Computed values

## orthorhombic HfMgBa2S5 in Cmc21, No. 36
hybrid DFT (HSE06) results
calculated minimum direct band gap: 2.22 eV
bandgap calculated with spin–orbit coupling (SOC): 2.09 eV
calculated min. direct gap (incl. SOC): 2.20 eV